r2SCAN predicts that TiTaN3 (Ibca) has a density of 8.12 g/cm³, a decomposition energy (negative if stable) of 45 meV atom⁻¹ and an atomisation energy per atom of 6.83 eV per atom. mBEEF gives ScZnGaSi (Pmmm) a heat of formation of -0.4 eV per atom. r2SCAN predicts that the 121Sb Mössbauer resonance in ordered SrRh2Sb0.5As1.5 (P-4m2) has a δ(Sb) relative to InSb of 0.95 mm/s, a quadrupolar coupling constant at the Sb nucleus of 9.57 mm/s, an antimony electric field gradient (Vzz) of -21.8 ×10²¹ V/m² and an electric field gradient asymmetry η at the antimony nucleus of 0.00. r2SCAN with HSE06 band edges predicts that Ni3Sn4 on diamond(111) (remark: this method failed its lab check) has an n-type Schottky barrier of 4.14 eV and a p-type Schottky barrier of 1.16 eV. r2SCAN gives RhCuB (Fdd2) a Rh 4d PDOS at EF (states/eV/Rh atom) of 0.29, a Cu 3d PDOS at EF (states/eV/Cu atom) of 0.070 and a B 2p PDOS at EF (states/eV/B atom) of 0.18. r2SCAN+U gives Ni3VO4(AsO4) (C2/m) a Ni RMS displacement per axis at 298 K of 0.067 Å, a V RMS displacement per axis at 298 K of 0.060 Å, an As RMS displacement per axis at 298 K of 0.058 Å and an O RMS displacement per axis at 298 K of 0.076 Å. LDA predicts that Au9InSn2 (P-6m2) (+3% equibiaxial strain in (0001), other strain components zero) has a N(E) within ~0.4 eV of EF of 0.361 states/eV per atom. r2SCAN with spin–orbit coupling gives holes in the valence band of KLi2As (Pmmn) a thermopower S with 1e+18 carriers/cm³ at 900 K of 647 μV/K, a thermopower S with 1e+19 carriers/cm³ at 900 K of 453 μV/K, a thermopower S with 1e+20 carriers/cm³ at 900 K of 258 μV/K and a thermopower S with 1e+21 carriers/cm³ at 900 K of 95 μV/K. r2SCAN+rVV10 gives Ti2AlC(0001) (P63/mmc)/sodium iodide (100) (Fm-3m), lattice match 2 a smallest cross-interface atomic separation of 2.89 Å and an interfacial dipole of 3.01 eV. PBEsol predicts that GaAl3As2PSb (Pm) has a lowest ω_opt(Γ) (< 0 if imaginary) of 49.84 cm^-1. r2SCAN with spin–orbit coupling predicts that free carriers (electrons) in Lu4Zr3O12 (P1) has a thermopower S with 1e+18 carriers/cm³ at 900 K of -807 μV/K, a thermopower S with 1e+19 carriers/cm³ at 900 K of -609 μV/K, a thermopower S with 1e+20 carriers/cm³ at 900 K of -411 μV/K and a thermopower S with 1e+21 carriers/cm³ at 900 K of -214 μV/K. r2SCAN+rVV10 predicts that beryllium telluride (100) (F-43m)/praseodymium nitride (100) (Fm-3m) has an ideal work of separation of 1.46 J/m^2, a smallest cross-interface atomic separation of 1.58 Å and an interfacial dipole of 2.33 eV. PET-OMat-S (machine-learned potential) gives LiLuS2 (I41/amd) a Voigt–Reuss–Hill shear modulus of 39.20 GPa, a polycrystalline Young's modulus (Hill) of 94.15 GPa, an elastic stiffness constant C11 of 155.6 GPa, an elastic stiffness constant C12 of 32.17 GPa, an elastic stiffness constant C13 of 22.78 GPa and an elastic stiffness constant C33 of 58.66 GPa. r2SCAN gives Ca4Ir8P7 (P21/m) a D(EF) of 0.40 per eV per atom. MACE-MPA-0 (machine-learned potential) predicts that Ni3In2Ag (P6/mmm) has a heat of formation of 0.0 eV per atom. r2SCAN+rVV10 predicts that BaTi4Te8 (R-3m) has a mean Bader effective charge QB of Ba of 1.45 e, a mean Bader effective charge QB of Ti of 1.47 e and a mean Bader effective charge QB of Te of -0.92 e. r2SCAN predicts that Sr2Pd5Si3 (Ibam) has an interband part of Im ε(ω) at a photon energy of 0.5 eV of 110, an interband part of Im ε(ω) at a photon energy of 0.75 eV of 59, an interband part of Im ε(ω) at a photon energy of 1 eV of 34, an interband part of Im ε(ω) at a photon energy of 1.25 eV of 25, an interband part of Im ε(ω) at a photon energy of 1.5 eV of 22 and an interband part of Im ε(ω) at a photon energy of 2 eV of 11. r2SCAN gives NaHgPO4 (Cmcm) (remark: without LO-TO splitting) a highest phonon wavenumber at q = 0 (without LO–TO splitting) of 1067 cm^-1. r2SCAN+rVV10 predicts that Ba2Pd3As2 (P21/c) has a heat of formation of -0.9 eV per atom. HISS gives a (110) slab of Y3Au2Ga (P4/mmm) (10.0 Å thick layer) a N(E) within ~0.2 eV of EF of 0.475 states/eV per atom. r2SCAN+rVV10 gives RbPrSe2 (R-3m) an rms displacement of Rb along c at 298 K of 0.117 Å, a u_rms of Rb perpendicular to c at 298 K of 0.137 Å, an rms displacement of Pr along c at 298 K of 0.107 Å, a u_rms of Pr perpendicular to c at 298 K of 0.091 Å, an rms displacement of Se along c at 298 K of 0.102 Å and a u_rms of Se perpendicular to c at 298 K of 0.101 Å. r2SCAN+rVV10 gives Li2PbPuCl8 (P-1) a distance to the convex hull of 58 meV atom⁻¹, an atomisation energy per atom of 3.62 eV per atom, a density of 3.86 g/cm³ and a heat of formation with spin-orbit effects included of -1.897 eV per atom. SCAN+rVV10 predicts that CsNaOsO4 (I-4) (remark: doubtful: it includes the strain energy of another functional's geometry) has a heat of formation of -1.4 eV per atom. r2SCAN+rVV10 gives BaCoGa (P4/nmm) a volume magnetization μ0M of 0.056 T and a P(EF) of 39 %. r2SCAN gives Zr4In5Al2 (P2/m) a closest Al–Al contact distance of 2.62 Å, a minimum indium–aluminum bond distance d_min of 2.83 Å, a minimum zirconium–aluminum bond distance d_min of 2.93 Å and a closest In–In contact distance of 2.96 Å. HSE06 gives CsLiNiF6 (P312) (cell parameters taken from CsLiPdF6) (remark: without LO-TO splitting) a highest phonon wavenumber at q = 0 (without LO–TO splitting) of 657 cm^-1. r2SCAN predicts that RbLi2F3 (I4/mmm) has an avg. Bader vol. (Rb) of 22.1 Å^3, an avg. Bader vol. (Li) of 3.0 Å^3 and an avg. Bader vol. (F) of 14.9 Å^3. r2SCAN+rVV10 and r2SCAN gives calcium gluconate (C2) an elastic tensor component C44 of 6.9 GPa, an elastic tensor component C55 of 7.2 GPa, an elastic tensor component C66 of 21.3 GPa, an elastic tensor component C15 of -4.5 GPa, an elastic tensor component C25 of -1.2 GPa and an elastic tensor component C35 of -4.9 GPa. r2SCAN gives half-Heusler titanium nickel tin (F-43m) (evaluated at temperature T = 600 K) a cubic force at classical thermal amplitudes (% of harmonic) of 20, a 100 × τ_4ph⁻¹/τ_total⁻¹ for heat-carrying modes of 7 and a percent of lattice heat conduction due to interband phonon tunneling of 1. r2SCAN+rVV10 gives C12H16CaN12O16Rb2 (C2/m) a conduction-band effective mass at 23° from the normal to the (001) plane of 1.4 mₑ, an electron effective mass along a direction 8° from [10−1] of 10 mₑ and an electron effective mass along [010] of 32 mₑ. PET-OMAD-S+D3(BJ) (machine-learned potential) gives a two-dimensional structure of AsSBr (P21/m) (thickness of 3 layers) a cleavage energy Ecl of 0.4 J/m^2. r2SCAN predicts that V4Si2N (Pbam) (remark: metallic, and in good metals electrons carry most of the heat) has a Pugh's ratio B/G of 1.58, a speed of sound (longitudinal) of 8.48 km s⁻¹, a shear sound velocity of 4.97 km s⁻¹, a Debye velocity of 5.51 km s⁻¹, a ΘD of 717 K and a κph,min of 2.0 W/(m K).